GaSi3Sn4Bi4 (Cm); PBEsol (remark: doubtful); mixing enthalpy with respect to I4mm GaSnBi and I4mm SiSnBi: 2.859 meV/atom